## NaBiTi2O6 (space group R3)
MACE-MPA-0 (machine-learned potential) results
cell volume (hexagonal axes, 30 atoms): 363.5 Å³

## MgLu₃H₄ (space group P4/mmm)
DFT (r2SCAN) results
unit cell volume (8 atoms): 115.1 Å³